Simulation summary

HSE06 hybrid DFT run on monoclinic Rb2GeB4O9(100) surface (P2_1, #4), terminated by O (out of BO) over B, O, O, BO, O, 2 O, BO, B (out of BO) and Rb3Ge2O2, from the bulk band edges finished: conduction band minimum below the vacuum level = 1.35 eV
r2SCAN meta-GGA run on BaPuO3 (Pnma), (001) surface, ending in 2 O over O, from the bulk band edges finished: conduction band minimum below the vacuum level = 2.98 eV
EV93 run on orthorhombic BaTeI(010) surface (Immm, #71), slab thickness = 6.5 Å finished: conduction band minimum below the vacuum level = 2.73 eV
r²SCAN+rVV10 run on tetragonal ordered CuGa0.5Al0.5Te2(101) surface (I-42m, #121), terminated by half a layer of Ga over Te, from the bulk band edges finished: conduction band minimum below the vacuum level = 4.57 eV
r2SCAN meta-GGA run on hexagonal BaAl2O4(10-11) surface (P6_3, #173), terminated by 3 O over Al, from the bulk band edges finished: conduction band minimum below the vacuum level = 1.31 eV
r2SCAN meta-GGA run on rhombohedral Ba3In(BO3)3(31-42) surface (R-3, #148), terminated by Ba (out of Ba3B3O3) over O, half a layer of O, half a layer of O, Ba2B3O3 (out of Ba3B3O3) and 3 O, from the bulk band edges finished: conduction band minimum below the vacuum level = 0.95 eV
HSE06 hybrid DFT run on tetragonal KPb2Br5(112) surface (I4/mcm, #140), terminated by half a layer of Br over Br, from the bulk band edges finished: conduction band minimum below the vacuum level = 3.35 eV
r²SCAN+D3(BJ) run on In5PAs4 (Imm2), (010) surface, 10.7 Å film finished: conduction band minimum below the vacuum level = 4.07 eV
HSE06 hybrid DFT run on rhombohedral LuCuO2(01-15) surface (R-3m, #166), terminated by half a layer of LuO2 over Cu, from the bulk band edges finished: conduction band minimum below the vacuum level = 2.12 eV
HSE06 hybrid DFT run on tetragonal MgNiO2(101) surface (I4_1/amd, #141), terminated by MgO over NiO, from the bulk band edges finished: conduction band minimum below the vacuum level = 0.60 eV
r2SCAN meta-GGA run on hexagonal Ce3AlTiS7(10-11) surface (P6_3, #173), terminated by half a layer of S over S, from the bulk band edges finished: conduction band minimum below the vacuum level = 4.27 eV
r2SCAN meta-GGA run on orthorhombic EuDyCuS3(100) surface (Pnma, #62), terminated by S over Dy and S, from the bulk band edges (remark: 4f levels left out) finished: conduction band minimum below the vacuum level = 3.82 eV
HSE06 hybrid DFT run on Ba2Nb2O7 (Cmc21), (010) surface, ending in O over BaO, from the bulk band edges finished: conduction band minimum below the vacuum level = 3.37 eV
HSE06 hybrid DFT run on tetragonal Mg2VO4(001) surface (I4_1/amd, #141), terminated by half a layer of Mg2O4 over V and Mg2O4, from the bulk band edges finished: conduction band minimum below the vacuum level = 3.46 eV
HSE06 hybrid DFT run on Cu3VTe2Se2 (Cmm2), (110) surface, ending in half a plane of Cu over Te, from the bulk band edges finished: conduction band minimum below the vacuum level = 3.33 eV
r²SCAN+rVV10 run on NaErCl4 (P2/c), (110) surface, ending in Cl over Cl, from the bulk band edges (remark: 4f levels left out) finished: conduction band minimum below the vacuum level = 3.23 eV
r²SCAN+D3(BJ) run on GeSiO4 (P-421m), (001) surface, 16.7 Å film finished: conduction band minimum below the vacuum level = 4.98 eV
HSE06 hybrid DFT run on tetragonal Cu2BeGeTe4(103) surface (I-4, #82), terminated by Cu over Te, from the bulk band edges finished: conduction band minimum below the vacuum level = 4.93 eV
DFT (PBEsol) run on cubic Tl2GeF6(110) surface (Fm-3m, #225), slab thickness = 12.0 Å finished: conduction band minimum below the vacuum level = 3.13 eV
r2SCAN meta-GGA run on Bi2(SO4)3 (C2/c), (20-1) surface, ending in O over O and 2 O, from the bulk band edges finished: conduction band minimum below the vacuum level = 3.47 eV
r²SCAN+rVV10 run on InSiTe3 (P-31m), (10-13) surface, ending in Te over Te, SiTe, In, Te and Te, from the bulk band edges finished: conduction band minimum below the vacuum level = 4.72 eV
HSE06 hybrid DFT run on rhombohedral VFe4AlSi2(11-20) surface (R-3m, #166), terminated by VFe4AlSi2 over VFe4AlSi2, from the bulk band edges finished: conduction band minimum below the vacuum level = 3.38 eV
HSE06 hybrid DFT run on orthorhombic C4H7InO5(010) surface (Cmcm, #63), terminated by 2 H (out of C2H2) over 2 C (out of C2H2), 4 H, H, 2 C, 4 O, O, 2 H (out of C2H2), 2 In, 2 C (out of C2H2) and 4 H, from the bulk band edges finished: conduction band minimum below the vacuum level = 0.52 eV
HSEsol+SOC run on Cu2GeSSe2 (Cmc21), (100) surface, 5.8 Å film finished: conduction band minimum below the vacuum level = 4.06 eV